Simulation summary

Ni4Cu2Si7 (C2/m) / r²SCAN / average Bader volume per Ni atom: 13.1 Å3 / average Bader volume per Cu atom: 13.3 Å3 / average Bader volume per Si atom: 12.9 Å3
Fe2O(PO4) (C2/c) / r2SCAN+U / average Bader volume per Fe atom: 8.4 Å3 / average Bader volume per P atom: 2.7 Å3 / average Bader volume per O atom: 14.1 Å3
LiTl2YbCl6 (P21/c) / r2SCAN+rVV10 / average Bader volume per Li atom: 3.6 Å3 / average Bader volume per Tl atom: 30.4 Å3 / average Bader volume per Yb atom: 13.4 Å3 / average Bader volume per Cl atom: 29.7 Å3
C4H5N3O2 (P21/c) / r2SCAN+rVV10 / average Bader volume per C atom: 7.4 Å3 / average Bader volume per H atom: 5.5 Å3 / average Bader volume per O atom: 16.6 Å3 / average Bader volume per N atom: 13.7 Å3
Ba2BiCu3O6 (P4/mmm) / r2SCAN+U / average Bader volume per Ba atom: 23.8 Å3 / average Bader volume per Bi atom: 16.4 Å3 / average Bader volume per Cu atom: 13.9 Å3 / average Bader volume per O atom: 12.6 Å3
NiPtBi4 (P21/c) / r2SCAN+rVV10 / average Bader volume per Ni atom: 15.2 Å3 / average Bader volume per Pt atom: 23.7 Å3 / average Bader volume per Bi atom: 26.5 Å3
CaPt2In3 (Pn-3m) / r²SCAN / average Bader volume per Ca atom: 13.3 Å3 / average Bader volume per Pt atom: 29.1 Å3 / average Bader volume per In atom: 22.6 Å3
ZrVNi (Imma) / r²SCAN / average Bader volume per Zr atom: 15.1 Å3 / average Bader volume per V atom: 13.8 Å3 / average Bader volume per Ni atom: 16.9 Å3